| formula | space group | case | theory | remark | result |
|---|---|---|---|---|---|
| FeP2O7 | P21/m | - | r2SCAN+U | without LO-TO splitting | highest phonon wavenumber at q = 0 (without LO–TO splitting) 1126 1/cm |
| TbSb2 | Cmce | - | r2SCAN+rVV10 | - | bare Drude plasma energy 4.06 eV; smallest principal value of unscreened ħω_p 1.30 eV; first (lowest) plasmon energy 15.56 eV; solar absorptance αs (opaque) 45 %; T_vis of a 10 nm film 34 %; energy width ΔE of the hyperbolic window 0.51 eV |
| Mn2Ga2Se5 | - | sheet, two layers, parallel, Se over a deeper Se | BEEF-vdW | - | near-Fermi-level density of states (DOS, window half-width ≈ 0.2 eV) 0.205 states/eV per atom; largest local magnetic moment (spin contribution) 4.292 Bohr magnetons |
| NbBr5 | P-1 | - | BLYP | it relaxed far from the starting structure | lattice parameter along the a axis 11.786 Å; unit cell dimension b 12.591 Å; unit-cell edge length c 15.083 Å; α 113.82 deg; lattice angle β 88.80 deg; unit-cell parameter γ 116.84 deg |
| Bi2OS2 | P4/nmm | holes | r2SCAN + spin-orbit coupling | The undoped crystal's own electrons and holes change the coefficient by 10 μV/K or more up to 10¹⁸ per cm³ at 600 K and up to 10¹⁹ at 900 K, and the second set's often at heavier doping and lower temperature too. Those values, of which some even have their sign reversed, hang on the gap, and on giving electrons and holes the same relaxation time. r2SCAN usually makes a gap too narrow. HSE06 gives these bands a gap of 0.64 eV | Seebeck coefficient at 300 K and a carrier concentration of 1e+18 cm⁻³ 490 μV/K; Seebeck coefficient at 300 K and a carrier concentration of 1e+19 cm⁻³ 292 μV/K; Seebeck coefficient at 300 K and a carrier concentration of 1e+20 cm⁻³ 101 μV/K; Seebeck coefficient at 300 K and a carrier concentration of 1e+21 cm⁻³ 16 μV/K |
| Gd3SbO7 | Cmcm | evaluated at temperature T = 300 K | r2SCAN | - | a-axis lattice thermal conductivity of a single 100 nm grain 1.4 W/m-K; κL ∥ b (within one 100 nm grain) 1.4 W/m-K; grain-interior phonon thermal conductivity parallel to c at 100 nm grain size 2.2 W/m-K |
| NaTlBr4 | P21/c | (11-1) facet | r2SCAN+rVV10 | - | surface energy σ 0.2 J m⁻² |
| KTl2Pt2Ir3Te10 | C2/m | temperature: 300 | Boltzmann equation in the hybrid HSE06 | k-mesh untested | direction-averaged lattice thermal conductivity κ_lat at 300 K from the HSE06 phonon BTE 0.76 W/m-K; lattice contribution to the thermal conductivity at 300 K, minimized over direction (Boltzmann equation, HSE06 hybrid functional) 0.11 W/m-K; ratio of maximum to minimum directional lattice thermal conductivity at 300 K from the Boltzmann transport equation with HSE06 10.67 |
| BaMgTe2O7 | Ama2 | - | r2SCAN | - | minimum tellurium–oxygen bond distance d_min 1.85 Å; minimum magnesium–oxygen bond distance d_min 2.01 Å; minimum barium–oxygen bond distance d_min 2.80 Å |
| CoTeI | Pmmn | uniaxial strain ε = +2.4% along [100] | rVV10 | - | V/N 27 Å3/atom |
| TiSi2(010) (Cmcm)/ZnTiO3(10-14) (R-3) | - | - | r2SCAN+rVV10 | this method failed a lab check: work of separation | work per unit area to separate the interface into two free surfaces 1.70 J m⁻² |
| CaBi2Te4 | R-3m | - | r2SCANh | - | net magnetization 0.0 μ_B/atom |